Computed values

compound  symmetry  theory  result
Si<sub>3</sub>P<sub>4</sub>  P6<sub>3</sub>/m  PET-OMat-S (machine-learned potential)  unit cell volume (Z = 2) 304.9 Å³; volume per atom 21.78 Å³
clinopyroxene ZnCaGe<sub>2</sub>O<sub>6</sub>  -  DFT-r2SCAN  unit-cell volume (40 atoms) 477.6 Å³
W<sub>3</sub>NbS<sub>7</sub>Se  P3m1  rev-vdW-DF2  unit cell volume 222.9 Å³; number of atoms in the cell 12
MoTaC<sub>2</sub>  P4/mmm  DFT-PBEsol  unit cell volume 42.18 Å³; number of formula units Z 1
Tl2PbZn2S4  C2/m  DFT-HSE06  volume of the conventional unit cell (Z = 2) 461.5 Å³
Cu3SbS4  Fmm2  DFT-PBEsol  unit cell volume 607.7 Å³; number of formula units Z 4; volume per atom 18.99 Å³
LiAg3  P63/mmc  DFT-r2SCAN  unit-cell volume 132.8 Å³; number of formula units Z 2
InSe (indium monoselenide)  Pnnm  DFT-r2SCAN  conventional cell volume (8 atoms) 221.8 Å³
RbH (rubidium hydride)  R3m  MS1  volume of the conventional unit cell (hexagonal axes) 333.5 Å³; number of formula units Z 6; volume per atom 27.79 Å³
Cd<sub>3</sub>Se<sub>2</sub>Te  Imm2  DFT-PBEsol  unit cell volume (Z = 2) 360.2 Å³
HfTiO4  P21/m  LDA+U  volume of the unit cell (12 atoms) 219.2 Å³; volume per atom 18.27 Å³
AuBiOSe  P4/nmm  SevenNet-l3i5 (machine-learned potential)  unit-cell volume 155.7 Å³; number of formula units Z 2; volume per atom 19.46 Å³
Al<sub>4</sub>SbAs<sub>3</sub>  P-43m  DFT-PBEsol  unit cell volume 194.7 Å³; number of formula units Z 1
Mo<sub>3</sub>C<sub>2</sub>P  R32  OFR2  unit cell volume (hexagonal axes) 211.3 Å³; number of formula units Z 3; volume per atom 11.74 Å³
BCl<sub>4</sub>Br  Cm  r2SCAN+D4  volume of the conventional unit cell (12 atoms) 359.3 Å³
NiFeMn<sub>2</sub>Ge<sub>2</sub>  Amm2  DFT-PBEsol  unit cell volume 141.6 Å³; number of atoms in the cell 12
Mn<sub>7</sub>Ba<sub>24</sub>SbO<sub>40</sub>  Imm2  r2SCAN+U  unit-cell volume (Z = 2) 2539 Å³; volume per atom 17.63 Å³
Ni<sub>4</sub>Pt<sub>3</sub>PdFe<sub>6</sub>  P1  PET-OMat-S (machine-learned potential)  unit cell volume (Z = 1) 178.1 Å³
Cr<sub>2</sub>HF<sub>7</sub>  I4<sub>1</sub>md  r2SCAN+U  cell volume V (40 atoms) 526.0 Å³
AlSnInSc  Pmmm  DFT-r2SCAN  volume of the conventional unit cell 85.28 Å³; number of formula units Z 1; volume per atom 21.32 Å³
GaPd<sub>2</sub>SrSi  P4/nmm  DFT-HSE06  cell volume V (Z = 2) 192.7 Å³
BaMo(PO4)2  C2/m  r2SCAN+U  unit cell volume 340.1 Å³; number of atoms in the cell 24
ZrPt<sub>4</sub>Se<sub>10</sub>  P-3m1  PBE+D3(BJ)  volume of the unit cell (15 atoms) 312.0 Å³; volume per atom 20.80 Å³
AuCuRu<sub>2</sub>  Pmm2  DFT-r2SCAN  volume of the unit cell (Z = 1) 56.56 Å³
Al<sub>7</sub>Cu<sub>5</sub>Sc  Imm2  DFT-r2SCAN  cell volume (26 atoms) 369.2 Å³
Ca<sub>2</sub>Ba<sub>2</sub>IBr<sub>7</sub>  Cm  rVV10  volume of the conventional unit cell 916.6 Å³; number of formula units Z 2; volume per atom 38.19 Å³
Ti<sub>2</sub>CsF<sub>7</sub>  P4/mmm  r2SCAN+U  unit cell volume 167.9 Å³; number of atoms in the cell 10
SnGe  Cm  HISS  unit cell volume (8 atoms) 216.5 Å³
LuLiCl<sub>4</sub>  I4<sub>1</sub>/a  DFT-PBEsol  unit-cell volume (Z = 4) 510.8 Å³
NaCl-type silver iodide  -  r2SCAN+rVV10  unit cell volume (8 atoms) 223.4 Å³
SnHfN<sub>2</sub>F<sub>2</sub>  P-4m2  rVV10  unit-cell volume (Z = 1) 74.21 Å³; volume per atom 12.37 Å³
LiMgPO<sub>4</sub> (lithium magnesium phosphate)  R3  DFT-r2SCAN  unit cell volume (hexagonal axes) 1478 Å³; number of atoms in the cell 126